First-principles data

When CsScCdCl6 in #149 is calculated with MACE-MPA-0 (machine-learned potential), the unit cell volume (9 atoms) is 316.0 Å³.

When Ba2CaTi3O9 in #35 is calculated with MACE-MPA-0 (machine-learned potential), the cell volume is 393.6 Å³, the number of atoms in the cell is 30 and the volume per atom is 13.12 Å³.

We ran DFT (r2SCAN) on ThNiSnH2 in #194 and found that its unit-cell volume is 140.3 Å³ and its number of atoms in the cell is 10.

We ran DFT (r2SCAN) on GeSe in #198 and found that its unit cell volume (8 atoms) is 201.3 Å³.

When CsKPb2Br6 in #38 is calculated with PET-MAD-S 1.6 (machine-learned potential), the unit-cell volume is 738.4 Å³, the number of atoms in the cell is 20 and the volume per atom is 36.92 Å³.

When Na3ScBr6 in #163 is calculated with CHGNet 0.3.0 (machine-learned potential), the unit cell volume (Z = 2) is 636.3 Å³.

When AgAuPbO2 in #15 is calculated with DFT (r2SCAN), the unit cell volume (20 atoms) is 358.1 Å³.

When NaHgNpBr6 in #149 is calculated with r²SCAN+U, the unit cell volume (Z = 1) is 288.4 Å³.

When LiSbSe2 in R-3m is calculated with DFT-PBE, the unit cell volume (hexagonal axes, Z = 3) is 281.5 Å³.

We ran DFT (r2SCAN) on BiN in Fm-3m and found that its unit cell volume (Z = 4) is 133.4 Å³.

When Sr6MnNb2O12 in #12 is calculated with PBE+U, the volume of the unit cell (Z = 2) is 638.4 Å³ and the volume per atom is 15.20 Å³.

We ran PET-OMat-S (machine-learned potential) on Mg3Zn2O5 in #139 and found that its unit cell volume (20 atoms) is 197.6 Å³.

We ran DFT (r2SCAN) on CaMg9Si10As20 in #82 and found that its unit cell volume (80 atoms) is 1894 Å³.

When hcp Hf in #194 is calculated with DFT-PBE, the unit cell volume (2 atoms) is 45.24 Å³.

When C20H18 in #5 is calculated with r²SCAN+D4, the unit cell volume is 670.5 Å³ and the number of formula units Z is 2.

When NiCuAg3 in #8 is calculated with r²SCAN+rVV10, the volume of the unit cell (Z = 2) is 144.6 Å³.

We ran SG4 on Al5As2P3 in #160 and found that its unit cell volume (hexagonal axes) is 636.9 Å³, its number of atoms in the cell is 30 and its volume per atom is 21.23 Å³.

When NbSbI in #187 is calculated with rev-vdW-DF2, the cell volume (Z = 2) is 152.8 Å³.

When InAlSbAs in #25 is calculated with PBE+D3(BJ), the volume of the unit cell is 115.1 Å³ and the number of atoms in the cell is 4.

We ran DFT-PBEsol on BeZn3Se4 in Pm and found that its unit cell volume (Z = 1) is 167.3 Å³ and its volume per atom is 20.91 Å³.

When Li3PS4 in #215 is calculated with MS2, the cell volume V is 156.4 Å³ and the number of formula units Z is 1.

When SrCaO2 in #123 is calculated with r²SCAN0, the cell volume (4 atoms) is 61.60 Å³.

When MnS2O6F2 in P-3 is calculated with r²SCAN+D3(BJ), the unit-cell volume (11 atoms) is 152.3 Å³.

When Li2GeMoSe6 in R-3 is calculated with DFT (r2SCAN), the unit-cell volume (hexagonal axes) is 618.8 Å³ and the number of atoms in the cell is 30.

We ran DFT (r2SCAN) on Ta3NbW2Ag2 in Pmm2 and found that its cell volume is 138.5 Å³ and its number of formula units Z is 1.

We ran DFT-PBEsol on BaCaRu3O10 in #8 (remark: doubtful) and found that its cell volume is 394.5 Å³ and its number of formula units Z is 2.

When VFe2Rh in #139 is calculated with BEEF-vdW (remark: doubtful), the unit cell volume is 103.3 Å³ and the number of atoms in the cell is 8.

When Yb in #225 is calculated with r²SCAN+D4, the unit cell volume is 138.7 Å³ and the number of atoms in the cell is 4.

We ran DFT (r2SCAN) on HfNbGaC in #160 and found that its volume of the conventional unit cell (hexagonal axes) is 182.8 Å³, its number of formula units Z is 3 and its volume per atom is 15.23 Å³.

We ran DFT (r2SCAN) on Sr2Ag3Al4Sn in #115 and found that its volume of the conventional unit cell (10 atoms) is 226.1 Å³ and its volume per atom is 22.61 Å³.

We ran PET-OMat-S (machine-learned potential) on WMoN2 in #187 and found that its volume of the unit cell is 41.09 Å³, its number of formula units Z is 1 and its volume per atom is 10.27 Å³.

We ran DFT-PBEsol on Hf2Zr4B3C in #5 (remark: doubtful: it relaxed to a cell whose proportions differ from the given one's by over 8%) and found that its cell volume is 321.9 Å³ and its number of atoms in the cell is 20.